According to r²SCAN, Pd2PtAu in P4/mmm has a volume of the conventional unit cell (4 atoms) of 62.56 Å³ and a volume per atom of 15.64 Å³.
According to MACE-MPA-0 (machine-learned potential), Ti₃Mo₁₃ in Amm2, no. 38 has a unit cell volume (Z = 2) of 504.8 Å³ and a volume per atom of 15.77 Å³.
At the r2SCAN+rVV10 level, Y3SnN2 in P63/mmc shows a cell volume of 222.0 Å³ and a number of formula units Z of 2.
According to r2SCAN+rVV10, SrNCl in C2/m, no. 12 has a unit cell volume of 270.8 Å³ and a number of formula units Z of 4.
At the r2SCAN+U level, Ba₂PrUO₆ in I4/m, no. 87 shows a unit cell volume of 349.8 Å³ and a number of atoms in the cell of 20.
According to r²SCAN, W₃Tc in Fm3̄m, no. 225 has a unit-cell volume (16 atoms) of 248.3 Å³.
According to r2SCAN+rVV10, CsS₂ in P1, no. 1 has a cell volume V of 391.2 Å³, a number of atoms in the cell of 12 and a volume per atom of 32.60 Å³.
According to r²SCAN, SrPtSi2 in Cmcm has a volume of the unit cell of 320.0 Å³ and a number of atoms in the cell of 16.
According to OFR2, La₂NiSn in R3m, no. 160 has a unit cell volume (hexagonal axes, 12 atoms) of 293.3 Å³.
According to r²SCAN, Zr₃Ta₆B₂C in C2/m, no. 12 has a unit cell volume (24 atoms) of 403.3 Å³.
At the PET-OMAD-S (machine-learned potential) level, AgSnSiP₃ in P1, no. 1 shows a unit-cell volume (Z = 1) of 129.2 Å³.
At the GGA-PBE level, K2AgBi in Cmcm shows a unit cell volume of 591.1 Å³ and a number of formula units Z of 4.
According to GFN1-xTB (tight binding), In₅GaN₆ in P31m, no. 157 has a unit cell volume (Z = 1) of 198.2 Å³.
According to GGA-PBEsol, Ta₃AlC in Pm3̄m, no. 221 has a volume of the unit cell of 76.81 Å³ and a number of formula units Z of 1.
According to EAM (force field), WTaCu₂ in P6̄m2, no. 187 has a unit cell volume (Z = 1) of 58.99 Å³.
At the GGA-PBE level, InBAs₂ in R3m, no. 160 shows a volume of the conventional unit cell (hexagonal axes) of 255.8 Å³ and a number of atoms in the cell of 12.
At the r²SCAN level, InAlO₃ in Pnma, no. 62 shows a unit cell volume of 237.4 Å³, a number of formula units Z of 4 and a volume per atom of 11.87 Å³.
According to HSE06, SrCoO₂F in P2₁/m, no. 11 has a cell volume V of 291.4 Å³, a number of atoms in the cell of 20 and a volume per atom of 14.57 Å³.
According to r²SCAN, Mg₂Au₂Zn in P4/mbm, no. 127 has a unit cell volume of 183.1 Å³, a number of formula units Z of 2 and a volume per atom of 18.31 Å³.
At the r²SCAN level, Li7O2 in P21/m shows a volume of the unit cell of 242.5 Å³ and a number of formula units Z of 2.
According to GGA-PBEsol, Ag₂CuAsS₄ in C2, no. 5 has a unit cell volume (16 atoms) of 326.9 Å³.
At the GGA-PBEsol level, Ba₃HfTi₂O₉ in Amm2, no. 38 shows a cell volume V (30 atoms) of 396.9 Å³.
At the GGA-PBEsol level, Cs₂P₂SO₅ in Imm2, no. 44 shows a conventional cell volume of 467.2 Å³ and a number of atoms in the cell of 20.
According to GGA-PBEsol, Sr₂IrCu in R3m, no. 160 has a unit cell volume (hexagonal axes) of 358.3 Å³ and a number of atoms in the cell of 12.
According to HSE06, CuCdAlTe₃ in C222₁, no. 20 has a conventional cell volume of 720.5 Å³, a number of atoms in the cell of 24 and a volume per atom of 30.02 Å³.
At the HSE06+D3 level, Sn₂Sb₂Se₄S in P3̄m1, no. 164 shows a conventional cell volume (Z = 1) of 227.1 Å³.
At the r²SCAN level, Ti5Pt2C4 in R-3m shows a unit cell volume (hexagonal axes, 33 atoms) of 388.4 Å³ and a volume per atom of 11.77 Å³.
According to r2SCAN+rVV10, HgInGaTe₄ in I4̄, no. 82 has a unit cell volume (Z = 2) of 465.1 Å³.
According to GGA-PBEsol, As₃BN₄ in P4̄3m, no. 215 has a unit-cell volume of 93.38 Å³ and a number of atoms in the cell of 8.
At the PET-OMat-S (machine-learned potential) level, TaNb₂W₃ in P4/mmm, no. 123 shows a volume of the unit cell (Z = 1) of 102.6 Å³.
According to GGA-PBE, ferroelectric lithium tantalate has a unit cell volume (hexagonal axes, 30 atoms) of 325.6 Å³.
According to GGA-PBEsol, HfPdCuGe₂ in I4̄m2, no. 119 has a cell volume (10 atoms) of 156.8 Å³ and a volume per atom of 15.68 Å³.